YbNi₂As₂ (I4/mmm, tetragonal) was studied in r²SCAN, where its convex hull distance ΔE_hull equals 0.0 meV per atom, its E_coh equals 4.19 eV atom⁻¹, its density of states at the Fermi energy equals 0.56 per eV per atom, its bare linear specific-heat coefficient γb equals 6.65 mJ/(mol K²), its mass per unit volume equals 9.20 g/cc and its energy of formation including the spin-orbit interaction equals -0.783 eV atom⁻¹.